Simulation summary

Q: What does r2SCAN give for CeIrH6 (space group R-3m)?
A: The net moment is 0.1 μB/atom.

Task: estimate the r2SCAN result for K2IrF6 (space group P-3m1).
Answer: net moment 0.0 μB/atom

Q: What does r2SCAN give for CdIn4Sb4S (space group R3m)?
A: The net moment is 0.0 μB/atom.

Task: estimate the r2SCAN result for TiV7 (space group R-3m).
Answer: net moment 0.0 μB/atom

Q: What does r2SCAN give for MgZnO2 (space group Pna21)?
A: The net moment is 0.0 μB/atom.

Task: estimate the r2SCAN+U result for CuCoTeO6 (space group Pc).
Answer: net moment 0.0 μB/atom

Task: estimate the r2SCAN result for Sn5Si (space group P-1).
Answer: net moment 0.0 μB/atom

Q: What does r2SCAN+U+rVV10 give for Rb2MnCl6 (space group Fm-3m)?
A: The net moment is 0.0 μB/atom.